Computed values

compound & space group & system & functional & result \\
\hline
La$_{2}$PdPtZn$_{4}$ & Amm2, orthorhombic & - & r2SCAN & energy of formation -0.69 eV/atom \\
TiMoMnRu$_{3}$Ga$_{2}$ & Cmme, orthorhombic & - & r2SCAN & shear modulus 93 GPa; Young's modulus 242 GPa \\
InCuSe$_{2}$ & R$\bar{3}$m, rhombohedral & on the lattice of YCuSe2 & r2SCAN & lowest optical phonon at the zone centre (negative if imaginary) 65.26 cm⁻¹ \\
gamma''-NbNi$_{3}$ & - & - & r2SCAN & rms displacement along one axis at 0 K (Nb) 0.033 Å; rms displacement along one axis at 0 K (Ni) 0.040 Å \\
AlSiTe & R-3m & at 600 K & r2SCAN+rVV10 & frequency below which heat is carried in 100 nm grains (50%) 79 cm-1; frequency below which heat is carried in 100 nm grains (90%) 187 cm-1 \\
SrMgNiF$_{6}$ & P$\bar{3}$1c, trigonal & at 300 K & r2SCAN+U & median free path (heat carriers) 23 nm; median speed (heat carriers) 2.8 km/s; median lifetime (heat carriers) 7.5 ps \\
pyrochlore Tm$_{2}$Ru$_{2}$O$_{7}$ & - & at 300 K & r2SCAN & frequency below which heat is carried in 100 nm grains (50%) 60 cm-1; frequency below which heat is carried in 100 nm grains (90%) 267 cm-1 \\
Sr$_{2}$NiPdAl$_{4}$ & Amm2, orthorhombic & - & r2SCAN & permittivity at 633 nm (ε1) -3.4; permittivity at 633 nm (ε2) 9.0 \\